Calculated properties

crystal & space group & system & functional & remark & result & measured \\
\hline
Si7Zr2 & C2/m, #12 & - & r²SCAN & - & magnetic moment 0.0 μB/atom & - \\
film of tetragonal CaHBr(001) on cubic TiPtSn(100) & - & - & r2SCAN+rVV10 & - & work of separation 0.356 J/m²; shortest distance across 2.80 Å; interface dipole -0.585 eV & - \\
TiNi6Al & P4/mmm & - & r²SCAN & - & magnetisation 0.075 T; spin polarisation at Fermi level -74 % & - \\
Cs2CaHgSb2 & Ibam & - & r2SCAN+rVV10 & - & nearest neighbours (Hg–Sb) 3.01 Å; nearest neighbours (Ca–Sb) 3.12 Å; nearest neighbours (Cs–Sb) 3.70 Å & - \\
LaAcO2Te & Pmmn & - & r²SCAN & - & electronic permittivity by r2SCAN 5.91 & - \\
B6BrK3O10 & R3m, #160 & - & rev-vdW-DF2 & - & formation energy -2.5 eV/atom & - \\
Nb2O8Sr3 & R-3m, #166 & - & r²SCAN & - & hole mass (in the ab plane) 2.5 m_e; hole mass (along c) 4.8 m_e & - \\
Ra2BiCmO6 & C2/m, #12 & - & r²SCAN & - & hole mass (at 2° from the normal to the bc plane) 0.79 m_e; hole mass (at 2° from c) 1.6 m_e; hole mass (along b) 1.6 m_e & - \\
Ca3Ge4Pt4 & Immm, #71 & - & r²SCAN & - & reflectance (450 nm) 42 %; reflectance (550 nm) 46 %; reflectance (633 nm) 47 %; reflectance (650 nm) 48 % & - \\
Co4Pd3Ni3 & P3m1 & +2% uniaxial strain along [11-20] & SevenNet-l3i5 (machine-learned potential) & - & volume 13 Å³/atom & - \\
Ir5RuV2 & Pbam, #55 & - & r²SCAN & - & interband ε2 (3 eV) 30; interband ε2 (5 eV) 9.4 & - \\
AlCTa2 MAX phase & P6_3/mmc, #194 & Co at the Ta position, substituted fraction x = 1/16 & GGA-PBEsol & - & density of states within about 0.4 eV of the Fermi level 0.387 states/eV per atom & - \\
Ga9Pd2Yb3 & Immm, #71 & - & r²SCAN & - & shear modulus 55.5 GPa; Young's modulus 138 GPa; Poisson ratio 0.24; density 9.00 g/cm³; hydrostatic bulk modulus 87.3 GPa; universal anisotropy index 0.20 & - \\
HgPb2S2Se2Sn & Pm, #6 & - & GGA-PBEsol & - & density 7.803 g/cm³; mean distance to the nearest neighbour 2.789 Å; lattice constant a 7.168 Å; lattice constant b 4.171 Å; lattice constant c 20.41 Å; β of the conventional cell 90.07 ° & - \\
IrNiSi2Zr & I-4m2, #119 & using the ZrCoNiSi2 cell parameters & HSE & - & lowest optical phonon at the zone centre (negative if imaginary) 151.6 cm⁻¹ & - \\
CoF2O6S2 & P-3, #147 & - & r2SCAN+U+rVV10 & - & layer net moment 3 μB per formula unit; layer thickness between outermost nuclei 6.21 Å; layer strain when freed -0.4 %; layer spacing in the crystal 6.66 Å; shortest contact between layers 2.90 Å & - \\
Mn12Tm & I-4m2, #119 & (100) slab, terminated by TmMn4 over Mn & r²SCAN & - & work function 4.2 eV & - \\
GeNiZr2 & P2_1/m, #11 & (100) slab, spin-paired calculation & r²SCAN & - & work function 3.3 eV & - \\
FeAu2 & I4/mmm & - & r²SCAN & - & interband ε2 (0.5 eV) 83; interband ε2 (0.75 eV) 70; interband ε2 (1 eV) 44; interband ε2 (1.25 eV) 33; interband ε2 (1.5 eV) 23; interband ε2 (2 eV) 18 & - \\
hexagonal LiO & - & P63/mmc starting geometry & SevenNet-l3i5 (machine-learned potential) & - & formation energy -1.4 eV/atom & formation enthalpy -151.7 kcal/mol for Li2O2 (298 K) \\
ZrSi on Si(110), with segregated Mo & - & - & r²SCAN & - & interface energy 1.21 J/m² & - \\
Mg4Pt5V & P4/mmm, #123 & - & r²SCAN & - & largest spin moment within a sphere 1.69 μB & - \\
Ir6TaZr & P4/mmm, #123 & - & r²SCAN & - & unscreened plasma energy of free electrons 5.60 eV; lowest plasmon 14.04 eV; sunlight absorbed by an opaque piece 42 %; daylight through a 10 nm film 17 %; width of hyperbolic range 0.00 eV; mean interband ε2 from 800 to 2500 nm 30 & - \\
BaLa4O6 & C2/m, #12 & - & r²SCAN & - & magnetic moment 0.0 μB/atom & - \\
Au2BiGe2 & I4/mmm, #139 & - & r²SCAN & - & interband ε2 (0.5 eV) 96; interband ε2 (0.75 eV) 80; interband ε2 (1 eV) 70; interband ε2 (1.25 eV) 61; interband ε2 (1.5 eV) 38; interband ε2 (2 eV) 37 & - \\
Al5Co6Ge & Cmmm, #65 & - & r²SCAN & metallic, and in good metals electrons carry most of the heat & bulk over shear modulus 1.53; longitudinal sound speed 7.17 km/s; transverse sound speed 4.24 km/s; mean sound speed 4.69 km/s; Debye temperature 620 K; minimum lattice thermal conductivity 1.7 W/(m K) & - \\
AgInTe4Zn2 & I-42m, #121 & - & r2SCAN+SOC & The undoped crystal's own electrons and holes change the coefficient by 10 μV/K or more up to 10¹⁸ per cm³ at 900 K, and the second set's often at heavier doping and lower temperature too. Those values hang on the gap, and on giving electrons and holes the same relaxation time. r2SCAN usually makes a gap too narrow. HSE06 gives these bands a gap of 1.28 eV & undoped Seebeck coefficient (600 K) -499 μV/K; undoped Seebeck coefficient (900 K) -322 μV/K & - \\
GdZrF7 & P21 & Zr 3d5/2 core level & HSE & - & binding energy from the valence band top 178.11 eV & - \\
SrCaPI & R3m & - & r²SCAN & - & hole mass (harmonic mean over directions) 0.801 m_e & - \\
orthorhombic Mo2O8Zr & - & - & HSE & - & electronic permittivity 3.24; refractive index 1.80; birefringence 0.047; reflectance below the gap 0.082; electronic polarisability 20.4 Å³ per formula unit & - \\
Ni2GeSi & Pmn21 & neutral Ge vacancy, Ge-rich & r²SCAN & - & unrelaxed formation energy 1.74 eV; change of net moment 0.0 μB & - \\
Bi2O6Pb & P4_2/mnm, #136 & - & HSE & - & volume 15 Å³/atom & - \\